Calculated properties

tetragonal MgNi5Sn in No. 123 by PBEsol+DMFT → linear specific heat coefficient γ 29.379 mJ/(mol K²)
cubic Co2Si (dicobalt silicide) in No. 225, (001) plane strained biaxially by -1% by PBEsol+DMFT → linear specific heat coefficient γ 16.155 mJ/(mol K²)
CoAu2In2 in P3m1 by PBEsol+DMFT → linear specific heat coefficient γ 16.340 mJ/(mol K²)
orthorhombic SrCuO2 in No. 65 by PBEsol+DMFT → linear specific heat coefficient γ 2.772 mJ/(mol K²)